Computed values

1. L11 PtCu (space group R-3m): DFT-PBE unit cell volume (hexagonal axes) 84.01 Å³, number of atoms in the cell 6
2. orthorhombic Zr₃AlO (space group Cmcm): HSE12 unit cell volume 340.3 Å³, number of atoms in the cell 20
3. trigonal GeI₂ (space group P3m1): r2SCAN+rVV10 unit cell volume (9 atoms) 319.8 Å³
4. pyrargyrite Ag₃SbS₃: DFT-PBEsol unit cell volume (hexagonal axes) 895.2 Å³, number of formula units Z 6
5. Hf2TiNbGe2 (space group P-4m2): DFT (LDA) unit cell volume 102.6 Å³, number of formula units Z 1
6. Ba3Ge2C6H3 (space group P3m1): DFT-r2SCAN unit cell volume (14 atoms) 230.7 Å³
7. monoclinic ordered ZnSi₀.₅Ge₀.₅As₂ (space group Pc): MACE-MPA-0 (machine-learned potential) unit cell volume (16 atoms) 368.0 Å³
8. Sc3As2Se (space group C2/c): PET-OMat-S (machine-learned potential) unit cell volume (24 atoms) 495.4 Å³
9. monoclinic Mg₂ZrTaN₄ (space group P2/m): DFT-r2SCAN unit cell volume 87.02 Å³, number of formula units Z 1
10. cubic Cs₂TcBr₆ (space group Fm3̄m): PET-OMat-S (machine-learned potential) unit cell volume (36 atoms) 1367 Å³
11. cubic SnSe (space group F4̄3m): PET-OMAD-S (machine-learned potential) unit cell volume 293.2 Å³, number of formula units Z 4
12. trigonal HfZr₂N₃ (space group P3̄m1): DFT-PBEsol unit cell volume (6 atoms) 69.91 Å³, volume per atom 11.65 Å³